Computed values

Crystal  Symmetry  Method  Result
WTiSi2C4  P3m1  GGA-PBEsol  unit-cell volume (8 atoms) 92.50 Å³
ordered Cs0.5Rb1.5PtH2  Amm2  BEEF-vdW  unit cell volume (20 atoms) 519.6 Å³; volume per atom 25.98 Å³
La2AuZnSi2  P-6m2  PET-OMAD-S (machine-learned potential)  unit cell volume (6 atoms) 133.0 Å³
MgCdZn2S4  Pm  PET-MAD-S 1.6 (machine-learned potential)  unit cell volume (8 atoms) 173.2 Å³; volume per atom 21.65 Å³